We ran r²SCAN on Zn6Ga5Al (C2/m) and found that its G-modulus is 24.4 GPa, its modulus of elasticity in tension is 65.9 GPa, its Poisson's ratio is 0.35, its calculated density is 6.65 g/cc, its B is 71.7 GPa and its universal elastic anisotropy index is 4.3.

When CaLaAgTe₂Se (Cmcm) is calculated with r2SCAN+rVV10, the G-modulus is 20.0 GPa, the modulus of elasticity in tension is 52.4 GPa, the Poisson's ratio is 0.31, the calculated density is 5.91 g/cc, the B is 45.6 GPa and the universal elastic anisotropy index is 0.65.

We ran r2SCAN+rVV10 on Sc₃Bi₂Se (C2/m) and found that its G-modulus is 42.6 GPa, its modulus of elasticity in tension is 107 GPa, its Poisson's ratio is 0.25, its calculated density is 7.14 g/cc, its B is 71.5 GPa and its universal elastic anisotropy index is 0.88.

When CaPdGa₄ (Cmcm) is calculated with r²SCAN, the G-modulus is 37.1 GPa, the modulus of elasticity in tension is 95.4 GPa, the Poisson's ratio is 0.29, the calculated density is 6.39 g/cc, the B is 74.2 GPa and the universal elastic anisotropy index is 0.50.

We ran r2SCAN+U on FePtSbO₆ (P-31c) and found that its G-modulus is 94.1 GPa, its modulus of elasticity in tension is 243 GPa, its Poisson's ratio is 0.29, its calculated density is 7.86 g/cc, its B is 183 GPa and its universal elastic anisotropy index is 0.58.

When Cs4Ca3I10 (I4/mmm) is calculated with r2SCAN+rVV10, the G-modulus is 7 GPa and the modulus of elasticity in tension is 18 GPa.

When TiVAl (P63/mmc) is calculated with r²SCAN, the G-modulus is 85.7 GPa, the modulus of elasticity in tension is 206 GPa, the Poisson's ratio is 0.20, the calculated density is 4.47 g/cc, the B is 113 GPa and the universal elastic anisotropy index is 0.12.

We ran r²SCAN on V₂Mn₆Ru₁₆CuAl₆Si (Fm-3m) and found that its G-modulus is 137 GPa and its modulus of elasticity in tension is 344 GPa.

When YRhZn (Pnma) is calculated with r²SCAN, the G-modulus is 31 GPa and the modulus of elasticity in tension is 86 GPa.

We ran r2SCAN+U on BaFe(PO₄)F₂ (P2₁/c) and found that its G-modulus is 44.0 GPa, its modulus of elasticity in tension is 113 GPa, its Poisson's ratio is 0.28, its calculated density is 4.60 g/cc, its B is 83.3 GPa and its universal elastic anisotropy index is 0.50.

When Sm₃AuO₆ (P-1) is calculated with r²SCAN, the G-modulus is 59.8 GPa, the modulus of elasticity in tension is 157 GPa, the Poisson's ratio is 0.32, the calculated density is 8.55 g/cc, the B is 136 GPa and the universal elastic anisotropy index is 0.87.

When PrNiB4 (I4/mmm) is calculated with r²SCAN, the G-modulus is 150 GPa and the modulus of elasticity in tension is 356 GPa.

We ran r2SCAN+U+rVV10 on K₂Mn₃I₈ (R-3m) and found that its G-modulus is 8 GPa and its modulus of elasticity in tension is 20 GPa.

We ran r²SCAN on AgPdAuO₄ (Pmc2₁) and found that its G-modulus is 26 GPa and its modulus of elasticity in tension is 65 GPa.

We ran r²SCAN on CrSnNbO₆ (P4₂nm) and found that its G-modulus is 105 GPa and its modulus of elasticity in tension is 273 GPa.

When Ti₅NbRu₄ (P4/mmm) is calculated with r²SCAN, the G-modulus is 97.8 GPa, the modulus of elasticity in tension is 253 GPa, the Poisson's ratio is 0.29, the calculated density is 8.14 g/cc, the B is 201 GPa and the universal elastic anisotropy index is 0.28.

When MgTiZn₂ (P4/mmm) is calculated with r²SCAN, the G-modulus is 51.6 GPa, the modulus of elasticity in tension is 128 GPa, the Poisson's ratio is 0.24, the calculated density is 5.22 g/cc, the B is 83.2 GPa and the universal elastic anisotropy index is 1.8.

When ordered W₀.₅Mo₀.₅Pt₂ (P4/mmm) is calculated with r²SCAN, the G-modulus is 116 GPa, the modulus of elasticity in tension is 304 GPa, the Poisson's ratio is 0.32, the calculated density is 19.2 g/cc, the B is 276 GPa and the universal elastic anisotropy index is 0.36.

We ran r²SCAN on Sc2RhZn3 (R-3m) and found that its G-modulus is 53.2 GPa, its modulus of elasticity in tension is 139 GPa, its Poisson's ratio is 0.30, its calculated density is 6.63 g/cc, its B is 116 GPa and its universal elastic anisotropy index is 0.43.

We ran r²SCAN on KNaLiAs (P6₃mc) and found that its G-modulus is 13 GPa and its modulus of elasticity in tension is 31 GPa.

When Sr2MgGa7 (P-4m2) is calculated with r²SCAN, the G-modulus is 35.4 GPa, the modulus of elasticity in tension is 87.2 GPa, the Poisson's ratio is 0.23, the calculated density is 5.33 g/cc, the B is 54.2 GPa and the universal elastic anisotropy index is 0.17.

When Ca₃Ga₄ (Immm) is calculated with r²SCAN, the G-modulus is 21.2 GPa, the modulus of elasticity in tension is 54.0 GPa, the Poisson's ratio is 0.27, the calculated density is 3.83 g/cc, the B is 32.9 GPa and the universal elastic anisotropy index is 5.9.

We ran r²SCAN on ZnH2Se2O8 (P21/c) and found that its G-modulus is 20.4 GPa, its modulus of elasticity in tension is 51.6 GPa, its Poisson's ratio is 0.27, its calculated density is 3.70 g/cc, its B is 31.8 GPa and its universal elastic anisotropy index is 0.83.

When La₃BeInS₇ (P6₃) is calculated with r²SCAN, the G-modulus is 30.3 GPa, the modulus of elasticity in tension is 76.7 GPa, the Poisson's ratio is 0.26, the calculated density is 4.54 g/cc, the B is 54.0 GPa and the universal elastic anisotropy index is 0.13.